DFT results

HfRuIr$_6$ (P4/mmm); HISS; unit-cell volume 115.2 Å³; number of formula units Z 1; volume per atom 14.41 Å³
NaLaHf2Se6 (Amm2); DFT (PBE); unit-cell volume 573.4 Å³; number of atoms in the cell 20
Pb$_2$CdSnTe$_4$ (P2/m); DFT (PBEsol); unit-cell volume 248.9 Å³; number of formula units Z 1
Ru$_2$Si (Pnma); r2SCAN meta-GGA; unit-cell volume 155.9 Å³; number of atoms in the cell 12; volume per atom 12.99 Å³
Zr3Fe2Pd (P4/mmm); r2SCAN meta-GGA; unit-cell volume (6 atoms) 103.6 Å³; volume per atom 17.27 Å³
WNbMo$_6$ (Amm2); SOGGA; unit-cell volume (16 atoms) 248.4 Å³
LaMnSi$_2$ (Cmcm); DFT (PBEsol); unit-cell volume 287.2 Å³; number of atoms in the cell 16; volume per atom 17.95 Å³
HfV$_3$CN$_2$ (Imm2); r2SCAN meta-GGA; unit-cell volume (Z = 2) 150.4 Å³
TaMn$_4$Au (F$\bar{4}$3m); MACE-MPA-0 (machine-learned potential); unit-cell volume (Z = 4) 314.7 Å³
MgCu2-type ThRu$_2$; r2SCAN meta-GGA; unit-cell volume 444.9 Å³; number of atoms in the cell 24
KBaI$_3$ (Pnma); PET-OMat-S+D3(BJ) (machine-learned potential); unit-cell volume 950.5 Å³; number of formula units Z 4; volume per atom 47.52 Å³
NbPt$_6$Sn (P4/mmm); DFT (PBEsol); unit-cell volume (8 atoms) 126.3 Å³
Cu$_5$RuO$_4$ (P$\bar{1}$); r2SCAN meta-GGA; unit-cell volume (40 atoms) 449.2 Å³; volume per atom 11.23 Å³
SrGe2 (P-3m1); r²SCAN+rVV10; unit-cell volume 75.00 Å³; number of formula units Z 1
Zr4NbN5 (R-3m); r2SCAN meta-GGA; unit-cell volume (hexagonal axes) 353.2 Å³; number of formula units Z 3
Sc$_8$RuPtPd$_4$Zn$_2$ (C2/m); DFT (PBEsol); unit-cell volume (Z = 2) 555.0 Å³
Li$_2$SrGe (Pmmn); HSE06 hybrid DFT; unit-cell volume (8 atoms) 184.1 Å³
K$_2$ThSnSeS$_3$ (Pm); rev-vdW-DF2; unit-cell volume 228.3 Å³; number of formula units Z 1
Al$_2$O$_2$(CO$_3$) (P2$_1$); r²SCAN+rVV10; unit-cell volume (16 atoms) 179.2 Å³
β-strontium disilicide (I4$_1$/amd); DFT (PBE); unit-cell volume (Z = 4) 275.1 Å³; volume per atom 22.92 Å³
Ba2AlTaO6 (Fm-3m); PET-OMAD-S (machine-learned potential); unit-cell volume 502.3 Å³; number of atoms in the cell 40
L12 Pt$_3$Mn; PET-OMat-S (machine-learned potential); unit-cell volume (Z = 1) 60.36 Å³
URu2Si2 (I4/mmm); HSE06 hybrid DFT (remark: not the ground state; doubtful); unit-cell volume 164.3 Å³; number of formula units Z 2
Ta6Ir5Ru3Al2 (I4mm); PET-OMat-S (machine-learned potential); unit-cell volume (32 atoms) 496.4 Å³; volume per atom 15.51 Å³